First-principles data

TmZrNi8As4 (space group Cmmm), (401) surface | learned potential, on a structure that it relaxed and DFT didn't | MLIP adsorption energy of N (MLIP-relaxed structure, no DFT relaxation): -0.01 eV